Simulation summary

K3MoO4 [P2_1/c, monoclinic] by r²SCAN+U => bulk modulus K 32 GPa
Sc2AsPSe8 [P1, triclinic] by r²SCAN+D3(BJ) => lowest optical phonon frequency at Γ (imaginary shown as negative) 44.64 cm^-1
LaNiO2 [P4/mmm, tetragonal], +1.6% [001] uniaxial strain by DFT (r2SCAN) => average Poisson strain -0.303 %
Co4Pt [I4/m, tetragonal], j: 1.26, double counting: fixed, bands: r2scan, kelvin: 600 by r²SCAN+DMFT at 600 K with J = 1.26 eV and a fixed double counting => minimum of the magnetic-ion character at the VBM and at the CBM (DMFT, 0 if gapless or if the gap is set by a wide band) 0.00 %
TlLiZnS2 [I-4m2, tetragonal] by DFT (PBEsol) => lowest optical phonon frequency at Γ (imaginary shown as negative) 23.41 cm^-1, mean electronic dielectric constant ε_∞ 7.504, static refractive index n(0) averaged over directions 2.739
Fr2TlAs [Amm2, orthorhombic] by r²SCAN+rVV10 => hole mass along the a-axis 1.9 mₑ, hole effective mass along b 2.0 mₑ, m_h* along c 3.0 mₑ
Ba2Pb3O8 [C2/m, monoclinic] by DFT (r2SCAN) => elastic tensor component C11 116 GPa, elastic tensor component C12 50.1 GPa, elastic tensor component C13 65.6 GPa, elastic tensor component C22 144 GPa, elastic tensor component C23 86.6 GPa, elastic tensor component C33 136 GPa
WMo8 [I4/mmm] by DFT (r2SCAN) (remark: metallic, and in good metals electrons carry most of the heat) => B/G 2.13, longitudinal wave velocity 6.36 km/s, shear-wave speed c_s 3.41 km/s, Debye-averaged speed of sound 3.81 km/s, characteristic Debye temperature Θ 453 K, minimum lattice contribution to the thermal conductivity 1.2 W/(m K)